DFT results

PtMn₂Te₆ [P3̄1m, No. 162] was studied in r2SCAN+rVV10, where its energy above hull equals 28 meV/atom, its cohesive energy equals 3.51 eV/atom, its states at Fermi level equals 0.38 per eV per atom, its unenhanced Sommerfeld coefficient equals 8.01 mJ/(mol K²), its density equals 7.56 g/cm³ and its formation energy with spin-orbit coupling equals -0.381 eV/atom.